DFT results

[PBE] tellurium(VI) oxide (TeO3) (space group Fddd): total magnetic moment per formula unit = 0.00 μB
[r2SCAN+rVV10] GaC3N5 (space group P2/m): total magnetic moment per formula unit = 0.00 μB
[r2SCAN] In2Ti3VO9 (space group C2/m) (remark: another spin order may be lower): total magnetic moment per formula unit = 1.01 μB
[r2SCAN] Hf7TaO16 (space group P1) (remark: the magnetic order is undecided): total magnetic moment per formula unit = 1.00 μB
[HSE06] Zr3PdC (space group Cmcm): total magnetic moment per formula unit = 0.00 μB
[r2SCAN+U] RbFeOsO6 (space group P312): total magnetic moment per formula unit = 0.00 μB
[r2SCAN] Mg2TiSnO6 (space group R3): total magnetic moment per formula unit = 0.00 μB
[PBE+D3(BJ)] VSnS3Se (space group P3m1) (remark: another spin order may be lower): total magnetic moment per formula unit = 1.07 μB